{"compound": "Mn₇InN₂", "space_group": "No. 123", "method": "DFT-r2SCAN", "remark": "metallic, and in good metals electrons carry most of the heat", "bulk modulus divided by modulus of rigidity": 1.52, "speed of sound (longitudinal) [km s⁻¹]": 5.48, "vt [km s⁻¹]": 3.24, "average speed of sound [km s⁻¹]": 3.59, "Debye temperature [K]": 455, "minimum lattice contribution to the thermal conductivity [W/m·K]": 1.2}
{"compound": "Ga₄Cr₂O₉", "space_group": "No. 165", "method": "r2SCAN+U", "bulk modulus divided by modulus of rigidity": 2.10, "speed of sound (longitudinal) [km s⁻¹]": 7.99, "vt [km s⁻¹]": 4.31, "average speed of sound [km s⁻¹]": 4.82, "Debye temperature [K]": 673, "minimum lattice contribution to the thermal conductivity [W/m·K]": 2.0}
{"compound": "Ba₂PdSe", "space_group": "No. 63", "method": "r2SCAN+rVV10", "remark": "metallic, and in good metals electrons carry most of the heat", "bulk modulus divided by modulus of rigidity": 1.83, "speed of sound (longitudinal) [km s⁻¹]": 3.26, "vt [km s⁻¹]": 1.83, "average speed of sound [km s⁻¹]": 2.04, "Debye temperature [K]": 188, "minimum lattice contribution to the thermal conductivity [W/m·K]": 0.37}
{"compound": "MnNiCuIn", "space_group": "F-43m", "method": "DFT-r2SCAN", "remark": "metallic, and in good metals electrons carry most of the heat", "bulk modulus divided by modulus of rigidity": 2.92, "speed of sound (longitudinal) [km s⁻¹]": 4.65, "vt [km s⁻¹]": 2.26, "average speed of sound [km s⁻¹]": 2.53, "Debye temperature [K]": 312, "minimum lattice contribution to the thermal conductivity [W/m·K]": 0.87}
{"compound": "Y₂Rh₆P", "space_group": "No. 225", "method": "DFT-r2SCAN", "remark": "metallic, and in good metals electrons carry most of the heat", "bulk modulus divided by modulus of rigidity": 3.16, "speed of sound (longitudinal) [km s⁻¹]": 5.26, "vt [km s⁻¹]": 2.48, "average speed of sound [km s⁻¹]": 2.79, "Debye temperature [K]": 328, "minimum lattice contribution to the thermal conductivity [W/m·K]": 0.89}
{"compound": "C₃₀H₄₆", "space_group": "No. 2", "method": "r2SCAN+rVV10", "bulk modulus divided by modulus of rigidity": 1.84, "speed of sound (longitudinal) [km s⁻¹]": 4.19, "vt [km s⁻¹]": 2.35, "average speed of sound [km s⁻¹]": 2.62, "Debye temperature [K]": 396, "minimum lattice contribution to the thermal conductivity [W/m·K]": 1.3}
{"compound": "KYP₂O₇", "space_group": "No. 14", "method": "DFT-r2SCAN", "bulk modulus divided by modulus of rigidity": 1.50, "speed of sound (longitudinal) [km s⁻¹]": 4.72, "vt [km s⁻¹]": 2.80, "average speed of sound [km s⁻¹]": 3.11, "Debye temperature [K]": 370, "minimum lattice contribution to the thermal conductivity [W/m·K]": 0.92}
{"compound": "NaPb₃", "space_group": "No. 221", "method": "DFT-r2SCAN", "remark": "metallic, and in good metals electrons carry most of the heat", "bulk modulus divided by modulus of rigidity": 4.29, "speed of sound (longitudinal) [km s⁻¹]": 2.31, "vt [km s⁻¹]": 0.97, "average speed of sound [km s⁻¹]": 1.10, "Debye temperature [K]": 106, "minimum lattice contribution to the thermal conductivity [W/m·K]": 0.25}